Calculated properties

r²SCAN+U predicts that KVO(AsO4) in Pna21, #33 has a mean-field critical temperature of 57 K and an asymptotic Curie temperature of 57 K.
DFT (r2SCAN) predicts that La3B4 in Immm, #71 (remark: metallic, and in good metals electrons carry most of the heat) has a B/G of 1.95, a longitudinal sound velocity of 4.37 km/s, a transverse acoustic velocity of 2.41 km/s, an average speed of sound of 2.69 km/s, a TD of 296 K and a minimum lattice thermal conductivity κ_min of 0.70 W/m-K.
r²SCAN with HSE06 band edges predicts that antisite Sn on the Ge sublattice in SnGe3O8 in Immm, #71 (4f site at (0.25, 0.5, 0), at the chemical potential limit giving the lowest defect formation energy) has an energy of defect formation with the Fermi level at the gap centre of 0.34 eV.
r²SCAN+rVV10 shifted to the HSE06 gap predicts that FrHBr2 in C2/c has a direct-transition absorption onset at α = 1 × 10⁴ cm⁻¹ of 5.66 eV, a computed blueshift of the absorption onset from the bandgap of 0.16 eV, a direct-transition absorption onset at α = 10 × 10⁴ cm⁻¹ of 6.39 eV, an optical absorption coefficient for vertical transitions at a wavelength of 589 nm of 0.00 per μm and a η_max of an ideal 0.5 μm thick solar cell (direct transitions only) of 0.0 %.
DFT (r2SCAN) gives KNaBa4Ir2O12 in P-1, #2 a maximum atomic magnetic moment μ_max of 0.73 μB, a magnetic polarization J of 0.00 T and a min(E_non-FM) − EFM of -11 meV per magnetic atom.
perturbation theory (r²SCAN) predicts that PoSe2 in P-3m1, #164 (temperature: 600, bands: hse06, carriers: holes, doping: 19) has an ε∞ used in AMSET of 18.0.
r²SCAN with HSE06 band edges gives interstitial Zn in ZnAl10O16 in R3m (remark: further charges may be stable) an E(2+/0) - E_VBM of 6.14 eV and an E_CBM - E(2+/0) of 0.26 eV.
SevenNet-l3i5 (machine-learned potential) gives In4BAs5 in Imm2, #44 a cell volume per atom of 26.0 Å³/atom.